First-principles data

At the r2SCAN meta-GGA level, InCd2CsTe4(10-11) surface (P3_121) shows a surface energy of 0.24 J/m2.
According to r2SCAN meta-GGA, Pt3Ni(112) surface (I4/mmm) (Pt3Ni termination above Pt3Ni) has a surface energy of 1.64 J/m2.
According to r2SCAN+rVV10, YbCs2Cl4(001) surface (I4/mmm) (Cl termination above Cs) (remark: The ionisation energy lies outside the usual range, so it may be wrong) has a surface energy of 0.16 J/m2.
According to r2SCAN+rVV10, the (001) surface of Rb3Cu5Se5 (P4/nmm) has a surface energy of 0.12 J/m2.
At the r2SCAN+rVV10 level, elpasolite cesium sodium yttrium fluoride(111) surface (Fm-3m) shows a surface energy of 0.52 J/m2.
At the r2SCAN meta-GGA level, the (023) surface of Hf4BN2 (Cmcm) shows a surface energy of 2.14 J/m2.
According to r2SCAN meta-GGA, the (131) surface of Bi2WO6 (Aea2) has a surface energy of 0.61 J/m2.
According to r2SCAN meta-GGA, HfZnSr2S5(010) surface (Cmc2_1) (half a plane of S termination above Zn, S, Sr, Sr, S, S and Hf) has a surface energy of 0.64 J/m2.
At the SevenNet-0 (machine-learned potential) level, ZnMgSe2(100) surface (Pmn2_1) (6.1 Å thin film) shows a surface energy of 0.44 J/m2.
At the HSE06 hybrid DFT level, Mo3Nb2Ta(010) surface (Amm2) (9.6 Å thin film) (remark: doubtful: it includes the strain energy of another functional's geometry) shows a surface energy of 3.31 J/m2.
According to r2SCAN meta-GGA, the (0001) surface plane of barium orthothiophosphate (Ba3P2S8) (P-3m1) has a surface energy of 0.32 J/m2.
At the DFT (PBEsol) level, PdBa2PH(010) surface (P2_1/m) (6.6 Å thin film) shows a surface energy of 0.61 J/m2.
At the r2SCAN+rVV10 level, the (331) surface of CsYI4 (C2/c) (remark: perhaps lowered by a distortion) shows a surface energy of 0.12 J/m2.
At the r2SCAN meta-GGA level, Sn2Mg6Sr3Si3(10-13) surface (P6_3/m) shows a surface energy of 0.81 J/m2.
At the r2SCAN meta-GGA level, CsC9(010) surface (C2/m) shows a surface energy of 0.20 J/m2.
At the r2SCAN+rVV10 level, TmO2H2Cl(10-1) surface (P2_1/m) (O termination above H) shows a surface energy of 0.65 J/m2.